Computed values

DFT (r2SCAN) run on BeGeAsP (space group Cc) finished: mass density = 4.19 g cm⁻³, decomposition energy ΔE_d (compound minus competing phases) = 3 meV atom⁻¹, E_coh = 3.77 eV atom⁻¹